- In (101) on a Ca-terminated CaZrO$_3$ (010) substrate: r²SCAN+rVV10 (remark: this method failed a lab check: a work of adhesion's change between two substrates) W$_{sep}$ 0.740 J/m^2, min(W$_{sep}$, 2γ_metal) 0.738 J/m^2, contact angle 64.7 deg
- film of orthorhombic Ag$_3$Sn (001) on fcc Ag (100), fit 3: r²SCAN+rVV10 W$_{sep}$ 1.87 J/m^2, smallest cross-interface atomic separation 2.76 Å, contact potential across the interface 0.150 eV
- I4/mmm NbPd3(112) on R-3m KBiS2(10-14): r²SCAN+rVV10 (remark: this method failed a lab check: work of separation) W$_{sep}$ 1.77 J/m^2
- film of orthorhombic CaSc$_2$O$_4$ (001) on cubic CdTe (110): r²SCAN+rVV10 W$_{sep}$ 0.56 J/m^2, smallest cross-interface atomic separation 2.19 Å, interfacial dipole -0.53 eV
- film of orthorhombic BaGeO$_3$ (001) on trigonal SrMg$_2$Sb$_2$ (10$\bar{1}$1): r²SCAN+rVV10 W$_{sep}$ 0.70 J/m^2, smallest cross-interface atomic separation 2.01 Å, interfacial dipole -1.76 eV
- film of rhombohedral Bi (01$\bar{1}$2) on tetragonal Ba$_2$Nb$_5$O$_9$ (001): r²SCAN+rVV10 W$_{sep}$ 0.889 J/m^2, smallest cross-interface atomic separation 3.48 Å, contact potential across the interface 2.14 eV
- film of orthorhombic ScGe$_2$ (010) on orthorhombic antiperovskite Ba$_3$GeO (010): r²SCAN+rVV10 (remark: this method failed a lab check: work of separation) W$_{sep}$ 1.26 J/m^2
- film of cubic Ge (100) on double perovskite Ca$_3$WO$_6$ (001): r²SCAN+rVV10 W$_{sep}$ 1.49 J/m^2, smallest cross-interface atomic separation 1.86 Å, interfacial dipole 2.35 eV